Simulation summary

Formula; Space group; Theory; Result
Ni7V3; C2/m, monoclinic; DFT-r2SCAN; total magnetic moment 3.04 μB per formula unit
Ti3CuC; Pm-3m; DFT-r2SCAN; total magnetic moment per formula unit 0.00 μB